When In2LaNi4Y2 (C2/m, No. 12) is calculated with r2SCAN, the cell volume V (18 atoms) is 360.9 Å³ and the volume per atom is 20.05 Å³.
We ran vdW-DF2 on zinc-blende strontium oxide (F-43m, No. 216) and found that its unit cell volume is 185.4 Å³ and its number of atoms in the cell is 8.
We ran r2SCAN on BaCaPt2 (P-6m2) and found that its volume of the conventional unit cell is 109.6 Å³ and its number of formula units Z is 1.
We ran r2SCAN on AsCNbTi (P-3m1, No. 164) and found that its unit cell volume is 110.6 Å³ and its number of atoms in the cell is 8.
When ordered AlP0.5As0.5 (R-3m, No. 166) is calculated with PBEsol, the cell volume (hexagonal axes, 24 atoms) is 407.7 Å³.
We ran r²SCAN+rVV10 on Cs2ZrTe2S (Cmc21) and found that its cell volume V (24 atoms) is 965.8 Å³ and its volume per atom is 40.24 Å³.
When NbO48Sr8Ta15 (P1, No. 1) is calculated with r²SCANh, the volume of the conventional unit cell (72 atoms) is 943.9 Å³.
We ran HISS on B6C (R-3m) and found that its cell volume V (hexagonal axes) is 320.0 Å³ and its number of formula units Z is 6.
When α-rhodium(III) oxide is calculated with PET-MAD-S 1.6+D3(BJ) (machine-learned potential), the unit cell volume (hexagonal axes, Z = 6) is 316.1 Å³.
We ran PET-OMat-S (machine-learned potential) on Fe2MnSi (P4/mmm, No. 123) and found that its unit cell volume is 43.38 Å³ and its number of atoms in the cell is 4.
We ran r2SCAN on Pd5Sn3Sr (Cmcm, No. 63) and found that its volume of the conventional unit cell (36 atoms) is 764.3 Å³.
We ran r²SCAN+U on Fe3MoO8Zn2 (R-3m, No. 166) and found that its unit cell volume (hexagonal axes, Z = 3) is 464.9 Å³.
We ran SCAN on BeC4Mg (Cmmm, No. 65) and found that its cell volume is 134.4 Å³ and its number of atoms in the cell is 12.
When AlCu3Ir6Pt2S16 (I-42m, No. 121) is calculated with HSE06, the volume of the conventional unit cell is 1958 Å³, the number of formula units Z is 4 and the volume per atom is 17.48 Å³.
We ran r²SCANh on Ba3Sm2O6 (R-3c) and found that its unit cell volume (hexagonal axes) is 1224 Å³ and its number of atoms in the cell is 66.
When Ca2Fe4Si3As (Amm2) is calculated with r2SCAN, the cell volume (Z = 2) is 325.2 Å³ and the volume per atom is 16.26 Å³.
We ran HSE12s+SOC on AgBaSi (P63/mmc, No. 194) and found that its unit-cell volume (Z = 2) is 170.4 Å³.
When thallium niobate (P4mm, No. 99) is calculated with r²SCAN+rVV10, the unit-cell volume is 76.25 Å³ and the number of atoms in the cell is 5.
When Ti2V3Ga (P63/mmc) is calculated with r2SCAN, the volume of the unit cell is 178.0 Å³ and the number of formula units Z is 2.
We ran PBE on zinc-blende AlAs (F-43m) and found that its cell volume V is 187.7 Å³ and its number of atoms in the cell is 8.
We ran r²SCAN+D4 on AsSeBr (P63mc) and found that its unit cell volume is 155.9 Å³ and its number of atoms in the cell is 6.
We ran r2SCAN on Ca2V2O7 (P-1) and found that its cell volume (Z = 2) is 289.1 Å³ and its volume per atom is 13.14 Å³.
We ran r2SCAN on Hf2AlN (R3m) and found that its unit cell volume (hexagonal axes, Z = 3) is 186.9 Å³ and its volume per atom is 15.58 Å³.
When Rh2Sb (Fm-3m, No. 225) is calculated with r2SCAN, the cell volume V (12 atoms) is 215.9 Å³ and the volume per atom is 17.99 Å³.
When CN3Zr4 (Cmmm, No. 65) is calculated with PBE, the unit cell volume (Z = 2) is 198.1 Å³.
We ran r²SCAN+rVV10 on Al6C9NaSb2Zr6 (P-3m1, No. 164) and found that its unit cell volume is 336.0 Å³ and its number of formula units Z is 1.
When Fe3Pd5 (Cmmm) is calculated with r2SCAN, the cell volume is 225.6 Å³ and the number of atoms in the cell is 16.
We ran MACE-MPA-0 (machine-learned potential) on O8PbSn3 (Cmmm, No. 65) and found that its conventional cell volume is 314.4 Å³ and its number of formula units Z is 2.
When GeIn2S (I-42d, No. 122) is calculated with revPBE0, the volume of the conventional unit cell (Z = 4) is 452.7 Å³.
When stannite Cu2HgSiTe4 (I-42m) is calculated with r2SCAN, the unit cell volume (16 atoms) is 448.2 Å³.
We ran r2SCAN on CdZn3In4Ge4N12 (P1) and found that its unit cell volume (24 atoms) is 311.8 Å³.
We ran PET-OMAD-S (machine-learned potential) on Ge3HSr5 (I4/mcm, No. 140) and found that its volume of the unit cell (Z = 4) is 1002 Å³.